DFT results

Task: estimate the MS2 result for MgTaIrZn (F-43m).
Answer: cell volume (Z = 4) 245.2 Å³

Task: estimate the B3LYP result for NaMgF3 (Pnma).
Answer: unit cell volume (Z = 4) 228.6 Å³

Q: What does GGA-PBEsol give for MgLaMn2Al (F222)?
A: The unit cell volume (20 atoms) is 375.7 Å³.

Q: What does r2SCAN+U give for Ba3Fe2O6 (I4/mmm)?
A: The volume of the unit cell (Z = 2) is 344.1 Å³.

Task: estimate the vdW-DF-cx result for Zr2Hf3Ir (R-3m).
Answer: cell volume (hexagonal axes, Z = 3) 374.8 Å³

Q: What does MS0 give for BaSrBiBr (R-3m)?
A: The unit cell volume (hexagonal axes) is 1024 Å³ and the number of formula units Z is 6.

Task: estimate the Stillinger-Weber (force field) result for Hg4SSe3 (Cm).
Answer: unit cell volume 437.5 Å³ and number of formula units Z 2

Q: What does r²SCAN give for LiYPtSn (F-43m)?
A: The unit-cell volume (Z = 4) is 301.3 Å³.